Simulation summary

Compound, Symmetry, Theory, Magnitude of the Th quadrupole coupling constant [MHz], Highest Th NQR frequency [MHz]
Rb2ThCl6, P21/c, r2SCAN+rVV10, 442, 122